With r2SCAN meta-GGA, we obtain for Sc₂MgSb₂ [P4/mbm, No. 127] a states at Fermi level with spin-orbit coupling of 0.23 per eV per atom. With r2SCAN+rVV10, we obtain for TlBiTe₂ (0001) on top of WSe₂ (0001) a work of separation of 0.244 J/m², a shortest distance across of 3.35 Å and an interface dipole of -0.167 eV. With r2SCAN meta-GGA, we obtain for LiCa₄B₃N₆ [Im3̄m, No. 229] an electron Frohlich coupling of 1.74, an electron polaron binding of 103 meV, an electron polaron mass of 0.59 m_e, a hole Frohlich coupling of 2.42, a hole polaron binding of 144 meV and a hole polaron mass of 1.3 m_e. Calculations on Ba3Mg7Sn4 [C2/m] with r2SCAN meta-GGA yield a shear modulus of 26.6 GPa, a Young's modulus of 64.2 GPa, a Poisson ratio of 0.21, a density of 4.27 g/cm³, a hydrostatic bulk modulus of 36.0 GPa and a universal anisotropy index of 0.61. Calculations on PrNi₂B₂C [I4/mmm, No. 139] with r2SCAN meta-GGA yield a colour CIELAB (L*) of 75, a colour CIELAB (a*) of 0.00, a colour CIELAB (b*) of -4 and a colour CIELAB (C*) of 4. Calculations on LiSc₂Cl₆ [R3, No. 146] with HSE06 hybrid DFT yield a calculated band gap of 1.8 eV. Calculations on Hf2Ge2SeS [P4mm] with N12 yield a formation energy of -1.0 eV/atom. Calculations on Ni15IrZn4 [P4/mmm] with r2SCAN meta-GGA yield a formation energy of -0.1 eV/atom. With r2SCAN + SOC, we obtain for Sc₂Mo₃Si₄ [Pnma, No. 62] (remark: The undoped crystal's own electrons and holes change the coefficient by 10 μV/K or more up to 10²¹ per cm³ at 300 K, up to 10²¹ at 600 K and up to 10²¹ at 900 K, and the second set's often at heavier doping and lower temperature too. Those values, of which some even have their sign reversed, hang on the overlap, and on giving electrons and holes the same relaxation time. HSE06 gives these bands no gap) a undoped conductivity over relaxation time (300 K) of 13 ×10¹⁸ per Ω m s, a undoped conductivity over relaxation time (600 K) of 21 ×10¹⁸ per Ω m s and a undoped conductivity over relaxation time (900 K) of 27 ×10¹⁸ per Ω m s. With r2SCAN+rVV10, we obtain for Rb₂ThBr₄Cl₂ [C2/m, No. 12] an electron density of states mass of 16 m_e, an effective density of conduction states at 300 K of 1.6e+21 per cm³, a distance to the next conduction band of 0.16 eV, a hole mass of 2.0 m_e, a hole density of states mass of 3.6 m_e and an effective density of valence states at 300 K of 1.7e+20 per cm³. With r2SCAN + SOC, we obtain for electrons in AgP3Se6 [C2] (remark: The undoped crystal's own electrons and holes change the coefficient by 10 μV/K or more up to 10¹⁸ per cm³ at 900 K, and the second set's often at heavier doping and lower temperature too. Those values hang on the gap, and on giving electrons and holes the same relaxation time. r2SCAN usually makes a gap too narrow. HSE06 gives these bands a gap of 1.38 eV) a Seebeck coefficient at 300 K (doping 1e+18 per cm³) of -479 μV/K, a Seebeck coefficient at 300 K (doping 1e+19 per cm³) of -288 μV/K, a Seebeck coefficient at 300 K (doping 1e+20 per cm³) of -133 μV/K and a Seebeck coefficient at 300 K (doping 1e+21 per cm³) of -47 μV/K. Calculations on the (110) surface of MnIrCoAl [F-43m] (8.3 Å film) with DFT (PBEsol) yield a surface energy of 2.5 J/m2. Calculations on C₆H₁₀CdCl₄N₂ [P2₁/c, No. 14] with r2SCAN+rVV10 yield a rms displacement along one axis at 0 K (N) of 0.073 Å, a rms displacement along one axis at 0 K (H) of 0.142 Å, a rms displacement along one axis at 0 K (Cd) of 0.046 Å, a rms displacement along one axis at 0 K (C) of 0.069 Å and a rms displacement along one axis at 0 K (Cl) of 0.066 Å. Calculations on Na₆BP(PO₄)₂ [Imm2, No. 44] with an independent-particle absorption spectrum (r2SCAN, shifted to HSE06's gap) yield a calculated height of the onset of absorption above the band gap of 0.00 eV, a birefringence at 589 nm of 0.413 and a refractive index at 589 nm of 1.83. Calculations on RbAgCdTe₂ [I4̄m2, No. 119] with r2SCAN+rVV10 yield a field gradient Vzz (Rb) of -0.20 ×10²¹ V/m², a field gradient's asymmetry (Rb) of 0.00, a quadrupole coupling size (Rb) of 0.657 MHz, a highest NQR line (Rb) of 0.328 MHz, a field gradient Vzz (Ag) of -2.48 ×10²¹ V/m² and a field gradient's asymmetry (Ag) of 0.00. With r2SCAN meta-GGA, we obtain for In₂AlCrS₆ [C2/c, No. 15] an elastic constant (C11) of 111 GPa, an elastic constant (C12) of 44.1 GPa, an elastic constant (C13) of 44.2 GPa, an elastic constant (C22) of 141 GPa, an elastic constant (C23) of 56.1 GPa and an elastic constant (C33) of 131 GPa. Calculations on ScTi₃Pd₁₂ [P4/mmm, No. 123] with r2SCAN meta-GGA yield a shear modulus of 92.3 GPa, a Young's modulus of 238 GPa, a Poisson ratio of 0.29, a density of 10.2 g/cm³, a hydrostatic bulk modulus of 188 GPa and a universal anisotropy index of 0.33. With r2SCAN meta-GGA, we obtain for Yb₂Cd(BO₃)₂ [C2/m, No. 12] a states at the Fermi level of 0.38 per eV per atom. Calculations on orthorhombic Y₂Mo₃O₁₂ [Pbcn, No. 60] with r2SCAN meta-GGA yield a field gradient Vzz (Y) of 1.81 ×10²¹ V/m² and a field gradient's asymmetry (Y) of 0.32. Calculations on the (110) surface of NbRu₃Co₂Al₄ [P4mm, No. 99] (6.4-Å-thick slab) with r2SCAN meta-GGA (remark: doubtful) yield a density of states within about 0.2 eV of the Fermi level of 0.703 states/eV per atom. Calculations on the (110) surface of ordered CdTe₀.₈₇₅Se₀.₁₂₅ [F4̄3m, No. 216] (Cd₄Te₃Se-terminated, with Cd₄Te₄ beneath, from the bulk band edges) with HSE06 hybrid DFT yield a surface ionization energy of 5.8 eV. Calculations on Sr₂Mg₃ [Fdd2, No. 43] with r2SCAN meta-GGA yield a reflectance (450 nm) of 61 %, a reflectance (550 nm) of 73 %, a reflectance (633 nm) of 78 % and a reflectance (650 nm) of 79 %. Calculations on ErSeI [Pmmn, No. 59] with r2SCAN+rVV10 (remark: 4f levels left out) yield an energy above hull of 0.0 meV/atom, a density of 6.05 g/cm³ and a formation energy with spin-orbit coupling of -1.921 eV/atom. With r2SCAN with HSE06 band edges, we obtain for a Zr_La center in LaInS₃ [Pnma, No. 62] (remark: further charges may be stable) a unpaired electrons (charge +2) of 1, a unpaired electrons (charge +1) of 0.00 and a unpaired electrons (charge -1) of 0.00.